{"formula": "orthorhombic Cd4Se3Te", "sg": "Pmm2, no. 25", "xc": "Stillinger-Weber (force field)", "conventional cell volume [Å³]": 233.3, "number of formula units Z": 1, "volume per atom [Å³]": 29.16}
{"formula": "rhombohedral Cu3InO2", "sg": "R-3m, no. 166", "xc": "DFT-PBEsol", "conventional cell volume (hexagonal axes, 18 atoms) [Å³]": 274.1}